Crystal & Space group & Theory & Remark & Result \\
\hline
K2Li2ZrTe4 & C222 & PET-OMat-S+D3(BJ) (machine-learned potential) & - & volume of the unit cell (18 atoms) 577.6 Å³ \\
MnCoTi2O6 & R3 & PBEsol & not the ground state & cell volume (hexagonal axes, 30 atoms) 288.9 Å³; volume per atom 9.630 Å³ \\
Sr2Bi2O2S3 & C2/m & r2SCAN & - & unit cell volume 411.8 Å³; number of atoms in the cell 18 \\
CoCu & P-6m2 & MEAM (force field) & - & volume of the unit cell (2 atoms) 23.22 Å³ \\
GaAl4BN6 & P3m1 & PBEsol & - & volume of the unit cell 118.7 Å³; number of atoms in the cell 12 \\
Mg4SSe3 & Cm & PBEsol & - & cell volume V 403.0 Å³; number of formula units Z 2 \\
HfZrRh2Sb2 & R3m & PBEsol & - & unit cell volume (hexagonal axes) 365.1 Å³; number of formula units Z 3 \\
Pd4In3Sn3 & P3m1 & PBEsol & - & unit-cell volume (10 atoms) 207.8 Å³ \\